At the DFT-r2SCAN level, Sm2Co5B4 (space group Fmmm) shows a unit-cell volume (Z = 4) of 505.1 Å³. At the rev-vdW-DF2 level, In3PAs2 (space group #21) shows a unit-cell volume (24 atoms) of 685.8 Å³ and a volume per atom of 28.57 Å³. According to DFT-r2SCAN, Ba3HfNb4O15 (barium hafnium niobium oxide) (space group #100) has a unit-cell volume of 650.4 Å³, a number of formula units Z of 2 and a volume per atom of 14.14 Å³. According to vdW-DF-cx, Sc2PdCu intermetallic (space group #123) has a unit-cell volume (Z = 1) of 68.40 Å³. At the BEEF-vdW level, RuWO4 (ruthenium tungsten oxide) (space group #65) shows a unit-cell volume (Z = 2) of 135.2 Å³ and a volume per atom of 11.27 Å³. According to SCAN+rVV10, Pd6AgGa2 (space group Fmmm) has a unit-cell volume (36 atoms) of 528.1 Å³. At the DFT-PBEsol level, NbMo2CN2 (space group P3m1) shows a unit-cell volume of 61.98 Å³ and a number of formula units Z of 1. According to DFT-HSE06, Fe2Co3Ge (iron cobalt germanide) (space group #12) (remark: doubtful) has a unit-cell volume (Z = 2) of 145.9 Å³. At the DFT-r2SCAN level, Pt7Ga intermetallic (space group #225) shows a unit-cell volume of 484.5 Å³ and a number of atoms in the cell of 32. At the r2SCAN+rVV10 level, C13H9NOS (space group #4) shows a unit-cell volume of 485.5 Å³ and a number of formula units Z of 2. According to DFT-r2SCAN, Ba4CoZnAs4 (barium cobalt zinc arsenide) (space group #2) has a unit-cell volume (Z = 2) of 607.0 Å³. At the EAM (force field) level, PdAu (space group Pm-3m) shows a unit-cell volume (Z = 1) of 32.18 Å³. At the MS1 level, ScInAl2N4 (scandium indium aluminum nitride) (space group #82) shows a unit-cell volume (16 atoms) of 202.1 Å³. At the r2SCAN+SOC level, Zn4SSeTe2 (space group Amm2) shows a unit-cell volume of 395.4 Å³, a number of atoms in the cell of 16 and a volume per atom of 24.71 Å³. At the DFT-PBEsol level, ScRu2Si2 (scandium ruthenium silicide) (space group #57) shows a unit-cell volume of 287.6 Å³ and a number of atoms in the cell of 20. At the PET-OMat-S (machine-learned potential) level, KICl2 (space group R-3m) shows a unit-cell volume (hexagonal axes) of 419.5 Å³ and a number of formula units Z of 3. At the r2SCAN+rVV10 level, Rb3V5O14 (rubidium vanadium oxide) (space group #157) shows a unit-cell volume (22 atoms) of 334.6 Å³. At the r2SCAN+rVV10 level, Cs2PtH2 (cesium platinum hydride) (space group #139) shows a unit-cell volume of 251.2 Å³, a number of formula units Z of 2 and a volume per atom of 25.12 Å³. According to PET-OMAD-S+D3(BJ) (machine-learned potential), Sn4S7Se (space group #6) has a unit-cell volume of 257.2 Å³ and a number of formula units Z of 1. At the DFT-PBEsol level, LiTaF6 (lithium tantalum fluoride) (space group #225) shows a unit-cell volume (Z = 4) of 483.9 Å³ and a volume per atom of 15.12 Å³. According to DFT-r2SCAN, Li3CoFeS4 (lithium cobalt iron sulfide) (space group #8) has a unit-cell volume (Z = 2) of 327.8 Å³ and a volume per atom of 18.21 Å³. At the DFT (LDA) level, IrIn3 (space group P42/mnm) shows a unit-cell volume (Z = 4) of 345.2 Å³. At the DFT-r2SCAN level, zinc blende MgSe (space group #216) shows a unit-cell volume of 210.3 Å³ and a number of atoms in the cell of 8. At the r2SCAN+D3(BJ)-ATM level, ZnHg2TeS2 (space group #44) shows a unit-cell volume of 315.1 Å³ and a number of formula units Z of 2.